DFT results

HSE06 run on AlICl6 (P21), Cl vacancy, site 2a at 0.2 0.04 0.32 (remark: further charges may be stable) finished: (+1/-1) charge transition level above the VBM = 1.27 eV, (+1/-1) charge transition level below the CBM = 2.15 eV
r2SCAN with HSE06 band edges run on sodium metaphosphate (P1̄, no. 2), Sr_Na defect, lattice site 2i, frac. coords [0.42, 0.74, 0.7] finished: (+1/-1) charge transition level above the VBM = 5.04 eV, (+1/-1) charge transition level below the CBM = 2.16 eV
r2SCAN with HSE06 band edges run on Pd₂La₂O₅ (P4₂/m, no. 84), Cl_O defect, 8k position, fractional coordinates 0.2, 0.59, 0.24 finished: (+1/0) charge transition level above the VBM = 2.12 eV, (+1/0) charge transition level below the CBM = 0.75 eV, (0/-1) charge transition level above the VBM = 2.39 eV, (0/-1) charge transition level below the CBM = 0.49 eV
DD-RSH-CAM run on Ca3Zn3Te2O12 (Ia-3d), Zn on Ca's site finished: (+2/+1) charge transition level above the VBM = 1.10 eV, (+2/+1) charge transition level below the CBM = 4.92 eV, (+1/0) charge transition level above the VBM = 1.71 eV, (+1/0) charge transition level below the CBM = 4.30 eV
r2SCAN with HSE06 band edges run on AlHg₂CuS₄ (I4̄, no. 82), Hᵢ defect finished: (+1/0) charge transition level above the VBM = 1.33 eV, (+1/0) charge transition level below the CBM = 0.01 eV
HSE06 run on calcium metavanadate (C2/m, no. 12), vanadium on the calcium site finished: (0/-1) charge transition level above the VBM = 3.70 eV, (0/-1) charge transition level below the CBM = 0.81 eV
r2SCAN+rVV10 with HSE06 band edges run on SnHgAg₂Se₄ (Pmn2₁, no. 31), Sr_Ag defect finished: (+1/0) charge transition level above the VBM = 0.43 eV, (+1/0) charge transition level below the CBM = 0.01 eV
HSE06 run on Sn3GeO8 (Immm), interstitial Sn (remark: further charges may be stable) finished: (+4/+2) charge transition level above the VBM = 1.82 eV, (+4/+2) charge transition level below the CBM = 1.08 eV, (+2/+1) charge transition level above the VBM = 2.81 eV, (+2/+1) charge transition level below the CBM = 0.08 eV, (+1/0) charge transition level above the VBM = 2.87 eV, (+1/0) charge transition level below the CBM = 0.02 eV